1. CoMn (P-6m2): DFT-LDA (remark: doubtful) theoretical VBM–CBM gap 0.00 eV
2. nordenskiöldine (CaSn(BO<sub>3</sub>)<sub>2</sub>): HSE06 hybrid DFT theoretical min. direct gap 6.29 eV, theoretical density 4.15 g cm⁻³, energy relative to the most stable decomposition products -13 meV/atom [measured: density = 4.2 g/cm³ (nordenskiöldine)]